First-principles data

At the rev-vdW-DF2 level, ScZr4 [I4/m, tetragonal] shows a volume of the conventional unit cell of 226.6 Å³ and a number of formula units Z of 2. According to GGA-PBE, NbTi3Si4 [Pmmm, orthorhombic] has a volume of the conventional unit cell of 119.8 Å³, a number of atoms in the cell of 8 and a volume per atom of 14.97 Å³.